Calculated properties

According to GGA-PBEsol, cubic Ti2MoRh (space group Fm-3m) has a unit cell volume (Z = 4) of 235.2 Å³. At the r²SCAN level, rhombohedral TiVC2 (space group R-3m) shows a conventional cell volume (hexagonal axes) of 113.6 Å³, a number of formula units Z of 3 and a volume per atom of 9.470 Å³. According to r²SCAN, trigonal CaMg2Bi2 (space group P-3m1) has a volume of the conventional unit cell (5 atoms) of 150.6 Å³. At the r²SCAN level, cubic RbCaF3 (rubidium calcium fluoride) (space group Pm-3m) shows a conventional cell volume (5 atoms) of 88.10 Å³. According to HISS, Sc2Au2CuAg (space group I4/mmm) has a volume of the conventional unit cell of 423.8 Å³, a number of atoms in the cell of 24 and a volume per atom of 17.66 Å³. According to GGA-PBEsol, Ti4Al3C6 (space group P63/mmc) has a cell volume (26 atoms) of 271.1 Å³. At the SevenNet-l3i5 (machine-learned potential) level, AuAgZn2 (space group Fm-3m) shows a cell volume V (Z = 4) of 258.9 Å³. According to r²SCAN, triclinic Mg6CoFe17O31N (space group P1) has a conventional cell volume (Z = 1) of 595.8 Å³ and a volume per atom of 10.64 Å³. At the HSEsol level, triclinic Mg13InTe7Se7 (space group P1) shows a unit-cell volume of 1656 Å³, a number of atoms in the cell of 56 and a volume per atom of 29.58 Å³. At the PET-OMat-S (machine-learned potential) level, orthorhombic VWGe4 (space group Pmc2_1) shows a volume of the unit cell of 189.9 Å³, a number of formula units Z of 2 and a volume per atom of 15.83 Å³. According to r²SCAN, hexagonal Mo3GaC2 (space group P6_3/mmc) has a volume of the conventional unit cell of 148.4 Å³ and a number of atoms in the cell of 12. According to r²SCAN, rhombohedral Li3CaMnN3 (space group R-3) has a cell volume (hexagonal axes) of 517.4 Å³ and a number of atoms in the cell of 48. According to PBE+D3(BJ), sellaite (magnesium fluoride) has a volume of the unit cell (6 atoms) of 66.18 Å³. According to r²SCAN, monoclinic FrAgSnCl2F4 (space group C2) has a cell volume V (Z = 2) of 462.9 Å³. At the GGA-PBEsol level, tetragonal Ag2CuSnS4 (space group I-42m) shows a unit cell volume (Z = 2) of 343.5 Å³ and a volume per atom of 21.47 Å³. At the LDA level, Cu (copper) shows a cell volume V (4 atoms) of 43.32 Å³.